Calculated properties

When Ta2Ag9Ni in I4/mmm (I4/mmm order with 56% unlike pairs) is calculated with HSE06 (remark: doubtful: it includes the strain energy of another functional's geometry), the energy relative to the ordered P4/mmm structure is -109.1 meV/atom. We ran PBEsol on cubic AcCl4K in Fd-3m, #227 and found that its energy relative to the ordered P4/mmm structure is 40.14 meV/atom.